First-principles data

monoclinic Sc2Cr2O7 (#12) by r2SCAN+U => theoretical direct gap E_g^dir 1.92 eV
In2S3 (I41/amd), interstitial S by HSE06 hybrid DFT => (3+/2+) level relative to the valence band maximum 0.17 eV, (3+/2+) level's depth below the conduction band minimum 1.70 eV, (2+/+) level relative to the valence band maximum 1.26 eV, (2+/+) level's depth below the conduction band minimum 0.60 eV, (+/0) level relative to the valence band maximum 1.33 eV, (+/0) level's depth below the conduction band minimum 0.54 eV
triclinic CsLi7(P2O7)2 (#2) by r2SCAN meta-GGA => elastic stiffness C24 -1.5 GPa, elastic stiffness C25 -2.7 GPa, elastic stiffness C26 0.9 GPa, elastic stiffness C34 -5.4 GPa, elastic stiffness C35 -5.7 GPa, elastic stiffness C36 4.5 GPa
Pb3ZnSe3Te (Pmm2) by WC (remark: doubtful: it includes the strain energy of another functional's geometry) => enthalpy of formation -0.27 eV atom⁻¹